Computed values

Task: estimate the r2SCAN+rVV10 result for H$_4$SnNCl$_3$ (R3, no. 146).
Answer: cell volume V (hexagonal axes) 525.0 Å³ and number of atoms in the cell 27